Simulation summary

Calculations on CsCl-type cesium iodide with r2SCAN+D3 yield a TO phonon frequency at Γ of 61.9 cm-1. When CsI (Pm-3m) is measured, the zone-centre TO phonon is 63.7 cm⁻¹ (table mostly at 300 K).